{"compound": "amorphous Al89Si11 oxide", "method": "r2SCAN+rVV10", "remark": "a learned potential made the glass", "mass density [g/cm³]": 3.05}